First-principles data

r2SCAN run on HfV2 (I4/mmm) finished: plasma frequency = 3.52 eV, rms Fermi velocity = 3.00 ×10⁵ m/s, resistivity times mean free path = 13.1 ×10⁻¹⁶ Ω m², lowest plasma frequency = 3.24 eV, highest plasma frequency = 3.66 eV, resistivity times mean free path along best axis = 12.0 ×10⁻¹⁶ Ω m²
revPBE run on L21 Pd2HfAl finished: lattice constant a = 6.466 Å [experiment: a = 6.37 Å (L2_1, polycrystal, powder XRD Rietveld)]